formula  space group  theory  result
TiCoAl2  R-3m  PET-OMat-S (machine-learned potential)  unit cell volume (hexagonal axes, Z = 3) 174.1 Å³
monoclinic NiCo3Cr12Nb4Ta4  C2/m, no. 12  PBEsol  unit cell volume 630.7 Å³; number of atoms in the cell 48